r²SCAN gives tetragonal Cu2BaTe2 in I4/mmm, #139 a calculated direct gap E_g^dir of 0.40 eV.
GGA-PBE gives monoclinic CrAgP2Se6 in C2, #5 a calculated direct gap E_g^dir of 0.87 eV.
HSE gives hexagonal Na3SeS2 in P-62m, #189 a calculated direct gap E_g^dir of 2.25 eV, a ρ_calc of 2.45 g/cc and an energy above the convex hull of competing phases of 12 meV atom⁻¹.
HSE predicts that orthorhombic NiRb2Sb2 in Cmcm, #63 has a calculated direct gap E_g^dir of 1.44 eV.
r2SCANh predicts that tetragonal ordered Mg0.8Cd0.2S in I-4m2, #119 has a calculated direct gap E_g^dir of 3.86 eV, a ρ_calc of 2.66 g/cc and an energy above the convex hull of competing phases of 27 meV atom⁻¹.
r2SCAN+rVV10 predicts that AuAlS2 in I-42d has a calculated direct gap E_g^dir of 1.27 eV.
HSE gives PtIF in Pc a calculated direct gap E_g^dir of 1.81 eV.
r2SCAN+rVV10 gives hexagonal AuBa2N in P6_3/mmc, #194 a calculated direct gap E_g^dir of 0.85 eV.
r²SCAN predicts that hexagonal NaRbCO3 in P6_3/mmc, #194 has a calculated direct gap E_g^dir of 4.93 eV.
HSE06+D3 predicts that Al2TeSe2 in Imm2 has a calculated direct gap E_g^dir of 0.97 eV and a ρ_calc of 4.40 g/cc.
r2SCAN+U+rVV10 predicts that triclinic AuMnCs2F8 in P-1, #2 has a calculated direct gap E_g^dir of 1.99 eV.
HSE predicts that orthorhombic SnBrCl in Amm2, #38 has a calculated direct gap E_g^dir of 3.41 eV and a calculated band gap with SOC of 3.25 eV.